{"formula": "H2O/LiCl(001) (Na site, ε = −2%)", "xc": "PBE-D3", "distance d to the binding site [Å]": 2.38, "vacuum level shift [eV]": -0.29}